Simulation summary

LaYCrN4 (space group #11), conduction electrons by HSE06+SOC => (S²σ/τ)_max at T = 300 K 11 ×10¹⁰ W/(m K² s), (S²σ/τ)_max at T = 600 K 22 ×10¹⁰ W/(m K² s), (S²σ/τ)_max at T = 900 K 31 ×10¹⁰ W/(m K² s)
InTa(PO4)2 (space group C2/m), electrons by r²SCAN+SOC => (S²σ/τ)_max at T = 300 K 11 ×10¹⁰ W/(m K² s), (S²σ/τ)_max at T = 600 K 20 ×10¹⁰ W/(m K² s), (S²σ/τ)_max at T = 900 K 23 ×10¹⁰ W/(m K² s)
ordered GaSb0.75As0.25 (space group #121), conduction electrons by HSE06+SOC => (S²σ/τ)_max at T = 300 K 5.7 ×10¹⁰ W/(m K² s), (S²σ/τ)_max at T = 600 K 25 ×10¹⁰ W/(m K² s), (S²σ/τ)_max at T = 900 K 57 ×10¹⁰ W/(m K² s)
Ba2S3 (space group I41md), holes by r²SCAN+SOC => (S²σ/τ)_max at T = 300 K 14 ×10¹⁰ W/(m K² s), (S²σ/τ)_max at T = 600 K 22 ×10¹⁰ W/(m K² s), (S²σ/τ)_max at T = 900 K 25 ×10¹⁰ W/(m K² s)